Calculated properties

When Mn₃As [Pm-3n] is calculated with MS-PBEl (remark: doubtful), the unit-cell volume (Z = 2) is 96.81 Å³.
When SnO2 [P3221] is calculated with r²SCAN, the unit-cell volume is 149.0 Å³ and the number of atoms in the cell is 9.
When Sr₃Ga₂O₆ [R-3c] is calculated with r²SCAN, the unit-cell volume (hexagonal axes) is 1029 Å³ and the number of formula units Z is 6.
When PdSe₂ [Pa-3] is calculated with LDA, the unit-cell volume is 226.9 Å³ and the number of atoms in the cell is 12.